Calculated properties

## thallium lead trichloride (Pnma)
DFT-r2SCAN results
unit-cell volume (Z = 4): 592.9 Å³

## HfZrCu2 (P4mm)
LAK results
volume of the unit cell (4 atoms): 71.68 Å³
volume per atom: 17.92 Å³

## NaSi2N3 (P31)
DFT-r2SCAN results
unit cell volume (Z = 12): 755.3 Å³
volume per atom: 10.49 Å³

## Hf4PtSi5 (P42/nmc)
DFT-r2SCAN results
conventional cell volume: 334.0 Å³
number of formula units Z: 2

## ZrHf3O8 (Pmm2)
DFT-PBE results
volume of the unit cell: 252.2 Å³
number of formula units Z: 1

## Rb11Al10Si10 (I4/m)
r2SCAN+rVV10 results
cell volume (62 atoms): 2394 Å³

## BaSrPt (F-43m)
DFT-r2SCAN results
cell volume (12 atoms): 429.9 Å³

## LaYSn2 (Amm2)
LAK results
cell volume (Z = 2): 250.2 Å³

## SrPbO2 (P21/c)
DFT-r2SCAN results
unit cell volume (16 atoms): 285.4 Å³
volume per atom: 17.84 Å³

## ScPd6Al5 (Cmmm)
DFT-r2SCAN results
cell volume V: 355.2 Å³
number of formula units Z: 2

## GaBP2 (R3m)
PET-MAD-S 1.6+D3(BJ) (machine-learned potential) results
cell volume (hexagonal axes, Z = 3): 186.2 Å³

## BaPb2P2 (P-3m1)
DFT-r2SCAN results
volume of the conventional unit cell: 155.5 Å³
number of atoms in the cell: 5

## Nd2NiB10 (Pbam)
DFT-PBE results
volume of the unit cell: 264.9 Å³
number of atoms in the cell: 26

## Bi4Te2S (R-3m)
DFT-PBE results
volume of the unit cell (hexagonal axes): 710.4 Å³
number of formula units Z: 3

## Al4Se5S (P1)
PET-OMAD-S+D3(BJ) (machine-learned potential) results
volume of the conventional unit cell: 226.4 Å³
number of formula units Z: 1

## W5Mo6Cr (Immm)
DFT-r2SCAN results
cell volume: 371.5 Å³
number of atoms in the cell: 24

## Pd5GeBi (P4/mmm)
DFT-r2SCAN results
volume of the unit cell (Z = 1): 117.8 Å³
volume per atom: 16.83 Å³

## Ta3Nb4VC6N2 (Cm)
DFT-r2SCAN results
unit cell volume: 355.4 Å³
number of atoms in the cell: 32

## Ba3CdN2O (P4/mmm)
DFT-HSE06 results
volume of the conventional unit cell: 161.7 Å³
number of atoms in the cell: 7

## LiK2F6 (P-62m)
SevenNet-0 (machine-learned potential) results
unit cell volume: 131.3 Å³
number of formula units Z: 1

## Ca3ErGa2 (Pmn21)
DFT-r2SCAN results
cell volume V (Z = 2): 330.0 Å³

## IrRhAl2 (Fm-3m)
r2SCAN+SOC results
conventional cell volume: 213.0 Å³
number of formula units Z: 4

## hcp gadolinium metal (P63/mmc)
MACE-MPA-0 (machine-learned potential) results
unit cell volume: 66.03 Å³
number of atoms in the cell: 2

## CsZnGaF6 (P312)
DFT-PBEsol results
unit-cell volume: 157.3 Å³
number of atoms in the cell: 9
volume per atom: 17.48 Å³

## IrSiTe (P21/c)
GAM results
cell volume V: 237.4 Å³
number of atoms in the cell: 12

## half-Heusler ZrRhSb
DFT-r2SCAN results
unit cell volume (Z = 4): 249.8 Å³

## C10H7F3N2O2 (P21)
r2SCAN+rVV10 results
unit cell volume: 511.7 Å³
number of atoms in the cell: 48

## Fe4Ti2O9 (Cc)
r2SCAN+U results
unit cell volume (Z = 4): 625.2 Å³

## YGaAl2O6 (R32)
SevenNet-l3i5 (machine-learned potential) results
volume of the conventional unit cell (hexagonal axes, 60 atoms): 638.7 Å³
volume per atom: 10.65 Å³

## RbLaSe2 (R-3m)
DFT-PBEsol results
cell volume (hexagonal axes): 396.5 Å³
number of atoms in the cell: 12

## Ba2AgReN4 (P21/m)
DFT-r2SCAN results
unit cell volume (16 atoms): 291.8 Å³
volume per atom: 18.24 Å³

## Y2Ga2AlSb5 (R3m)
PET-MAD-S 1.6 (machine-learned potential) results
unit-cell volume (hexagonal axes, 30 atoms): 1017 Å³